| formula | space group | method | result |
|---|---|---|---|
| Ba5SrAu5 | C2/m | DFT (r2SCAN) | electrons per atom (filled shells, Ba 5p) 6.0; band centre from the Fermi level (filled shells, Ba 5p) -14.40 eV; electrons per atom (filled shells, Au 5d) 9.9; band centre from the Fermi level (filled shells, Au 5d) -4.78 eV |
| Ag2MgSnTe4 | I-42m | r²SCAN+rVV10 | electrons per atom (filled shells, Ag 4d) 9.9; band centre from the valence band top (filled shells, Ag 4d) -3.89 eV; electrons per atom (filled shells, Sn 5s) 1.4; band centre from the valence band top (filled shells, Sn 5s) -8.23 eV; electrons per atom (filled shells, Sn 5p) 2.2; electrons per atom (filled shells, Te 5s) 1.8 |
| Au2Sn2Sb | Cc | r²SCAN+rVV10 | electrons per atom (filled shells, Sb 5s) 1.8; band centre from the Fermi level (filled shells, Sb 5s) -9.30 eV; electrons per atom (filled shells, Sb 5p) 3.3; band centre from the Fermi level (filled shells, Sb 5p) -3.32 eV |
| La3Ni7Au2 | R-3m | DFT (r2SCAN) | electrons per atom (filled shells, La 5d) 2.5; band centre from the Fermi level (filled shells, La 5d) -2.78 eV; electrons per atom (filled shells, La 4f) 0.3; band centre from the Fermi level (filled shells, La 4f) -1.90 eV; electrons per atom (filled shells, Ni 3d) 8.9; band centre from the Fermi level (filled shells, Ni 3d) -1.67 eV |
| Y2RuIr3Si4 | P-4m2 | DFT (r2SCAN) | electrons per atom (filled shells, Si 3p) 2.8; band centre from the Fermi level (filled shells, Si 3p) -4.18 eV |
| manganous carbonate (MnCO3) | P2/c | r²SCAN+U | electrons per atom (filled shells, Mn 3d) 5.2; band centre from the valence band top (filled shells, Mn 3d) -2.24 eV; electrons per atom (filled shells, C 2p) 1.4; band centre from the valence band top (filled shells, C 2p) -7.12 eV; electrons per atom (filled shells, O 2p) 4.9; band centre from the valence band top (filled shells, O 2p) -4.32 eV |
| NbSi | Pnma | DFT (r2SCAN) | electrons per atom (filled shells, Nb 4d) 4.5; band centre from the Fermi level (filled shells, Nb 4d) -3.02 eV; electrons per atom (filled shells, Si 3p) 2.7; band centre from the Fermi level (filled shells, Si 3p) -4.64 eV |
| TlIn5I6 | C2/m | r²SCAN+rVV10 | electrons per atom (filled shells, I 5p) 5.2; band centre from the valence band top (filled shells, I 5p) -2.85 eV |
| Pd3Cu2Ag3 | Immm | DFT (r2SCAN) | electrons per atom (filled shells, Pd 4d) 9.5; band centre from the Fermi level (filled shells, Pd 4d) -2.18 eV; electrons per atom (filled shells, Cu 3d) 9.8; band centre from the Fermi level (filled shells, Cu 3d) -2.19 eV; electrons per atom (filled shells, Ag 4d) 9.8; band centre from the Fermi level (filled shells, Ag 4d) -4.50 eV |
| Bi2MnCl8 | C2/m | r²SCAN+U+rVV10 | electrons per atom (filled shells, Bi 6s) 2.0; band centre from the valence band top (filled shells, Bi 6s) -9.56 eV; electrons per atom (filled shells, Bi 6p) 1.8; electrons per atom (filled shells, Mn 3d) 5.2; band centre from the valence band top (filled shells, Mn 3d) -2.71 eV; electrons per atom (filled shells, Cl 3p) 5.5 |
| ScRhIn2 | Cmcm | DFT (r2SCAN) | electrons per atom (filled shells, In 5p) 2.2; band centre from the Fermi level (filled shells, In 5p) -3.14 eV |
| MgTa3Ru4 | I4/mmm | DFT (r2SCAN) | electrons per atom (filled shells, Ta 5d) 3.8; band centre from the Fermi level (filled shells, Ta 5d) -3.80 eV; electrons per atom (filled shells, Ru 4d) 7.4; band centre from the Fermi level (filled shells, Ru 4d) -3.55 eV |